Task: estimate the r²SCAN result for CrBi2O6 (#41).
Answer: maximum longitudinal piezoelectric stress coefficient 7.07 C/m², largest longitudinal open-circuit electric field per unit uniaxial stress 80.3 mV m/N, maximum piezoelectric coupling k² for the thickness mode 52.4 %, peak electromechanical coupling k² of the shear thickness mode 26.4 % and max. e31,f (clamped film) 8.51 C/m²

Q: What does r²SCAN give for ZnCuSe2 (#31)?
A: The volume-specific absorption cross-section σ_abs/V of a small sphere in H₂O (400–700 nm) is 13 μm²/μm³ and the volume-specific absorption cross-section σ_abs/V of a small sphere in H₂O (700–1350 nm) is 27 μm²/μm³.

Task: estimate the HSE06 result for the oxygen vacancy in amorphous Nb2O5 (site-averaged) (remark: this method failed its lab check; a learned potential made the glass; the carrier often lies away from the defect).
Answer: (+/0) CTL above the VBM 3.65 eV and (+/0) CTL below the CBM 0.66 eV

Task: estimate the r²SCAN result for the 193Ir Mössbauer parameters of GaIrYCa (#38).
Answer: iridium isomer shift referenced to metallic iridium 1.69 mm/s

Q: What does r2SCAN+rVV10 give for amorphous Si20.4Al13.8Ca2.2O63.6 (remark: a learned potential made the glass)?
A: The harmonic vibrational heat capacity per unit mass at 500 K is 0.976 J g⁻¹ K⁻¹ and the harmonic vibrational heat capacity per unit mass at 600 K is 1.04 J g⁻¹ K⁻¹.

Q: What does r²SCAN give for CuIn5Se4S4 (P-42m)?
A: The ρ is 4.86 g/cm^3, the E_compound − E_competing phases is 24 meV per atom and the E_coh per atom is 3.37 eV/atom.

Task: estimate the RPA@r2SCAN result for GaPd3Ca2 (#166).
Answer: E_f -0.78 eV/atom

Task: estimate the r²SCAN result for Sn3Cd5Se8 (#166) (under biaxial strain of -3% in the (0001) plane).
Answer: cell volume per atom 23.8 Å³/atom

Q: What does r2SCAN+U give for NaCrCO7P (#4)?
A: The E_f is -2.06 eV/atom.

Task: estimate the BLYP result for Cu3InO2 (#166) (under 15 GPa).
Answer: calculated energy band gap 0.00 eV

Task: estimate the r²SCAN result for SnMn3Zr2 (#194).
Answer: Mn NQCC (absolute value) 20.7 MHz, highest zero-field quadrupole resonance frequency of the Mn nuclei 5.86 MHz, tin electric field gradient (Vzz) -4.12 ×10²¹ V/m² and quadrupole asymmetry parameter for tin 0.25

Q: What does r2SCAN+rVV10 with HSE06 band edges give for the zinc vacancy in ZnCd2Se3 (#44) (Δμ at the growth limit of lowest defect ΔHf)?
A: The energy of formation for net charge +4 with the electron chemical potential at the VBM is 2.69 eV, the energy of formation for net charge +2 with the electron chemical potential at the VBM is 1.80 eV, the energy of formation for net charge 0 with the electron chemical potential at the VBM is 2.35 eV, the energy of formation for net charge -1 with the electron chemical potential at the VBM is 2.38 eV and the energy of formation for net charge -2 with the electron chemical potential at the VBM is 3.25 eV.

Q: What does r²SCAN give for Cu2Y2O2SeS (#99)?
A: The C11 is 199 GPa, the C12 is 51.9 GPa, the C13 is 60.8 GPa, the C33 is 124 GPa, the C44 is 26.9 GPa and the C66 is 50.6 GPa.

Q: What does TPSS give for CuPt3Ge6 (#166)?
A: The DOS within ~0.2 eV of EF is 0.337 states/eV per atom.

Task: estimate the isotropic Eliashberg theory in r2SCAN result for rock salt AlP (spin-orbit: if heavy).
Answer: superconducting critical temperature Tc from the isotropic Eliashberg equations 10.6 K

Task: estimate the r2SCAN+U result for GaCuNaF6 (#15).
Answer: Cu NQCC (absolute value) 159 MHz, highest zero-field quadrupole resonance frequency of the Cu nuclei 79.6 MHz, gallium electric field gradient (Vzz) -2.29 ×10²¹ V/m², quadrupole asymmetry parameter for gallium 0.68, Ga NQCC (absolute value) 9.48 MHz and highest zero-field quadrupole resonance frequency of the Ga nuclei 5.09 MHz